Simulation summary

When HfMoO4(TeO3) in P3 is calculated with r2SCAN+rVV10, the total spin moment per formula unit is 0.00 μB.
When CaGeIrO6 in P312 is calculated with r2SCAN meta-GGA (remark: the magnetic order is undecided), the net moment is 0.00 μB/formula unit.
We ran HSE06 hybrid DFT on CsAlAs4 in Pnma and found that its net magnetic moment is 0.00 μB/formula unit.
We ran HLE17 on Mo3MnSn2C2 in P3m1 (remark: another spin order may be lower) and found that its total spin moment per formula unit is 2.72 μB.
We ran r2SCAN meta-GGA on Cs2CrSe2 in Ibam and found that its magnetic moment is 0.00 μB/formula unit.
We ran r2SCAN meta-GGA on lithium strontium vanadate (LiSrVO4) in Pna2_1 and found that its total magnetic moment per formula unit is 0.00 μB.
When Ag2ScGaF12 in P-1 is calculated with r2SCAN+rVV10, the magnetic moment per formula unit is 0.00 μB.
When RbMnF4 in P4/mmm is calculated with DFT (PBE), the magnetic moment is 4.00 μB/formula unit.
We ran r2SCAN meta-GGA on Zr4C3N in R-3m and found that its M_tot is 0.00 μB per formula unit.
When Zr3Ti2Si3 in P6_3/mcm is calculated with r2SCAN meta-GGA, the net moment per formula unit is 0.00 μB.
We ran optB88-vdW on FeNi2Ge in Fm-3m (remark: other calculations of this phase find no net moment) and found that its total spin moment is 3.18 μB per formula unit.
When B2 VFe is calculated with r2SCAN meta-GGA (remark: doubtful), the total spin moment is 0.72 μB per formula unit.
When NaRhF6 in C2/m is calculated with r2SCAN meta-GGA, the magnetic moment is 2.0 μB per formula unit.
We ran HSEsol on TlLaSe2 in P6_3/mmc and found that its total spin moment per formula unit is 0.00 μB.
We ran r2SCAN meta-GGA on YCoZnGe2 in Pmma and found that its total magnetic moment per formula unit is 0.00 μB.
We ran r2SCAN meta-GGA on AlSi in P-3 and found that its net magnetic moment is 0.00 μB/formula unit.